Simulation summary

Compound & Symmetry & Method & Remark & Result \\
\hline
AsGa$_{3}$P$_{2}$ & P3m1, #156 & PET-OMat-S (machine-learned potential) & - & cell volume 130.8 Å³; number of formula units Z 1; volume per atom 21.81 Å³ \\
Al$_{2}$As$_{2}$In$_{2}$PSb & Cmm2, #35 & DFT (PBEsol) & - & cell volume 419.1 Å³; number of formula units Z 2; volume per atom 26.19 Å³ \\
Al$_{6}$Co$_{2}$Ni & P-3m1, #164 & PET-OMat-S (machine-learned potential) & - & cell volume 136.3 Å³; number of atoms in the cell 9 \\
La$_{3}$Ru$_{7}$ & P321, #150 & r2SCAN meta-GGA & - & cell volume (Z = 8) 1596 Å³; volume per atom 19.95 Å³ \\
Pt$_{2}$Se$_{3}$Tl & P-3m1, #164 & r2SCAN+rVV10 & - & cell volume (12 atoms) 276.2 Å³ \\
ClNa$_{3}$O$_{4}$W & P4/nmm, #129 & DFT (PBE) & - & cell volume 312.8 Å³; number of atoms in the cell 18; volume per atom 17.38 Å³ \\
AsCaNa & F-43m, #216 & MS0 & - & cell volume 332.5 Å³; number of formula units Z 4 \\
Co$_{5}$Fe$_{4}$Pd & Cmmm, #65 & SevenNet-0 (machine-learned potential) & doubtful: it relaxed to a cell whose proportions differ from the given one's by over 8% & cell volume 237.2 Å³; number of atoms in the cell 20 \\
Cr$_{3}$O$_{8}$Tl & C2/m, #12 & r2SCAN+rVV10 & - & cell volume (Z = 2) 350.4 Å³; volume per atom 14.60 Å³ \\
PtSn3S7Se & R3m & r2SCAN meta-GGA & - & cell volume (hexagonal axes, 36 atoms) 844.9 Å³ \\
C40 NbSi2 & P6222 & r2SCAN0 & - & cell volume (9 atoms) 128.6 Å³ \\
tetradymite (Bi$_{2}$STe$_{2}$) & - & r2SCAN+rVV10 & - & cell volume (hexagonal axes, 15 atoms) 478.9 Å³ \\
Cl$_{6}$IrKLi & P-31c, #163 & r2SCAN+rVV10 & - & cell volume 464.2 Å³; number of formula units Z 2 \\
AgAuNa$_{2}$Te$_{2}$ & Amm2, #38 & r2SCAN meta-GGA & - & cell volume 1276 Å³; number of formula units Z 8 \\
AgCO$_{3}$ & R-3c, #167 & r2SCAN meta-GGA & - & cell volume (hexagonal axes) 342.0 Å³; number of formula units Z 6; volume per atom 11.40 Å³ \\
LaYSc2O6 & Pmn21 & r2SCAN meta-GGA & - & cell volume (Z = 2) 256.2 Å³ \\
C & Fd-3m & r2SCAN meta-GGA & - & cell volume 45.12 Å³; number of atoms in the cell 8 \\
Nb$_{2}$S$_{5}$ & C2/m, #12 & r2SCAN+rVV10 & - & cell volume (Z = 4) 565.0 Å³; volume per atom 20.18 Å³ \\
Ca$_{7}$CdO$_{48}$Te$_{8}$Ti$_{8}$ & P312, #149 & r2SCANh & - & cell volume (Z = 1) 911.5 Å³; volume per atom 12.66 Å³ \\
BeCaSi & P6$_{3}$/mmc, #194 & r2SCAN meta-GGA & - & cell volume 114.0 Å³; number of formula units Z 2 \\
BaMo$_{2}$O$_{6}$Sr & Fm-3m, #225 & PET-OMat-S (machine-learned potential) & - & cell volume 552.3 Å³; number of formula units Z 4; volume per atom 13.81 Å³ \\
CsKCd2As2 & C2/m & DFT (PBEsol) & - & cell volume 379.0 Å³; number of formula units Z 2; volume per atom 31.58 Å³ \\
PtO2(NO2)(NO3) & P-3 & r2SCAN+rVV10 & - & cell volume (60 atoms) 711.0 Å³; volume per atom 11.85 Å³ \\
CGaHf$_{2}$ & R-3m, #166 & HISS & - & cell volume (hexagonal axes, 12 atoms) 193.2 Å³; volume per atom 16.10 Å³ \\
S$_{4}$Se$_{2}$Sn$_{3}$ & C2/m, #12 & rVV10 & - & cell volume 448.1 Å³; number of formula units Z 2 \\
Cl$_{5}$KPb$_{2}$ & P2$_{1}$/c, #14 & HSE06+D3 & it relaxed far from the starting structure & cell volume 850.9 Å³; number of atoms in the cell 32; volume per atom 26.59 Å³ \\
Sc6Se2S3 & C2/m & PET-MAD-S 1.6 (machine-learned potential) & - & cell volume 431.5 Å³; number of atoms in the cell 22 \\
NiPt & Pmmn, #59 & DFT-LDA & - & cell volume (4 atoms) 50.29 Å³ \\
MnNi$_{3}$Pt$_{4}$ & I4/mmm, #139 & PET-OMat-S (machine-learned potential) & - & cell volume (16 atoms) 217.1 Å³ \\
CClY & C2/m, #12 & r2SCAN+rVV10 & - & cell volume (Z = 4) 236.9 Å³ \\
Ge$_{2}$N$_{8}$Si$_{3}$Sn & Cc, #9 & DFT (PBEsol) & - & cell volume 675.6 Å³; number of formula units Z 4 \\
Mg$_{5}$Se$_{2}$Te$_{4}$Zn & P3m1, #156 & SCAN+rVV10 & - & cell volume 357.6 Å³; number of formula units Z 1 \\